DFT results

Task: estimate the DFT (PBE) result for La3IO8 in R-3m, #166.
Answer: cell volume V (hexagonal axes, Z = 3) 551.9 Å³